First-principles data

Rb4H2ClF in #10 by r2SCAN+rVV10 → electron density of states mass 0.52 m_e, effective density of conduction states at 300 K 9.4e+18 per cm³, distance to the next conduction band 0.54 eV, hole mass 9.5 m_e, hole density of states mass 9.7 m_e, effective density of valence states at 300 K 7.6e+20 per cm³
Bi2Y2O7 in #4 by r2SCAN → electron density of states mass 5.6 m_e, effective density of conduction states at 300 K 3.3e+20 per cm³, distance to the next conduction band 0.21 eV, hole mass 11 m_e, hole density of states mass 15 m_e, effective density of valence states at 300 K 1.5e+21 per cm³
SrZnF4 in P21/c by r2SCAN → electron density of states mass 0.54 m_e, effective density of conduction states at 300 K 9.9e+18 per cm³, distance to the next conduction band 3.14 eV, hole mass 4.8 m_e, hole density of states mass 4.9 m_e, effective density of valence states at 300 K 2.7e+20 per cm³
Al6MnSi4O19 in #11 by r2SCAN+U → electron density of states mass 14 m_e, effective density of conduction states at 300 K 1.2e+21 per cm³, distance to the next conduction band of its spin 0.15 eV, hole mass 32 m_e, hole density of states mass 22 m_e, effective density of valence states at 300 K 2.5e+21 per cm³